Calculated properties

YBO3 in Cmcm; GW (G0W0 from r2SCAN); calculated minimum direct band gap: 8.27 eV; quasiparticle renormalization factor Z at the VBM: 0.80; QP renormalization factor Z_CBM: 0.84; calculated electronic band gap E_g with SOC included: 8.24 eV; calculated direct gap E_g,dir with spin-orbit coupling included: 8.27 eV
K3U2PuS6 in C2/m; HSE; calculated minimum direct band gap: 0.60 eV
trigonal Cs2O3Po in P321, #150; HSE; calculated minimum direct band gap: 4.63 eV; calculated electronic band gap E_g with SOC included: 4.36 eV; calculated direct gap E_g,dir with spin-orbit coupling included: 4.49 eV
orthorhombic FGeN in Cmc2_1, #36; HSE; calculated minimum direct band gap: 4.61 eV; calculated electronic band gap E_g with SOC included: 4.48 eV
Na2NiS2 in Cmc21; HSE; calculated minimum direct band gap: 2.92 eV; calculated electronic band gap E_g with SOC included: 2.39 eV
HoNiSb in F-43m, on the r2SCAN structure; r2SCANh (remark: 4f levels left out); calculated minimum direct band gap: 1.66 eV
NaCdAs in Pnma; HSE; calculated minimum direct band gap: 0.23 eV; calculated electronic band gap E_g with SOC included: 0.13 eV; calculated direct gap E_g,dir with spin-orbit coupling included: 0.13 eV
Rb2Pb2O3 in I213; HSEsol; calculated minimum direct band gap: 2.45 eV; calculated electronic band gap E_g with SOC included: 1.78 eV; volumetric mass density: 6.48 g/cm3; formation energy with respect to competing phases: -58 meV per atom
monoclinic K3Se6Tb2Tm in C2/m, #12; HSE (remark: 4f levels left out); calculated minimum direct band gap: 3.26 eV
Li4NCl in R-3m; HSE; calculated minimum direct band gap: 3.04 eV; calculated electronic band gap E_g with SOC included: 2.83 eV
EuMn2O5 in Pbam; HSE; calculated minimum direct band gap: 2.19 eV
tetragonal InNaTe4Zn2 in I-42m, #121; HSE06+D3; calculated minimum direct band gap: 2.07 eV; volumetric mass density: 5.15 g/cm3; formation energy with respect to competing phases: 75 meV per atom
perovskite F3KMg; MS2; calculated minimum direct band gap: 8.13 eV
monoclinic Br2I2Sn in C2/c, #15; HSE; calculated minimum direct band gap: 3.04 eV; calculated electronic band gap E_g with SOC included: 2.79 eV
monoclinic F6Mn2Sr in C2/m, #12; HSE; calculated minimum direct band gap: 4.97 eV
monoclinic CmSCl in P2_1/c, #14; HSE; calculated minimum direct band gap: 3.80 eV; calculated electronic band gap E_g with SOC included: 3.55 eV
alpha-BrNZr; HSE; calculated minimum direct band gap: 2.88 eV; calculated electronic band gap E_g with SOC included: 2.88 eV
rhombohedral LaS2Tl in R-3m, #166; r2SCANh; calculated minimum direct band gap: 3.43 eV; calculated electronic band gap E_g with SOC included: 2.77 eV; volumetric mass density: 5.75 g/cm3; formation energy with respect to competing phases: -2 meV per atom
triclinic C9H12N2O6 in P1, #1; HSE; calculated minimum direct band gap: 4.34 eV; calculated electronic band gap E_g with SOC included: 4.33 eV
marcasite-type OsSb2; HSE; calculated minimum direct band gap: 1.45 eV; calculated electronic band gap E_g with SOC included: 0.93 eV; vs expt.: band gap = 0.2 eV
tetragonal Bi2OSr4 in I4/mmm, #139; HSE; calculated minimum direct band gap: 1.60 eV; calculated electronic band gap E_g with SOC included: 0.86 eV; calculated direct gap E_g,dir with spin-orbit coupling included: 1.05 eV
C9H9BrCuN5 in P-1; HSE; calculated minimum direct band gap: 3.59 eV; calculated electronic band gap E_g with SOC included: 3.56 eV
K2TcF6 in P-3m1; HSE; calculated minimum direct band gap: 4.48 eV
rhombohedral AtCl6Cs in R-3m, #166; r2SCAN+rVV10; calculated minimum direct band gap: 3.03 eV; calculated electronic band gap E_g with SOC included: 1.53 eV; calculated direct gap E_g,dir with spin-orbit coupling included: 1.63 eV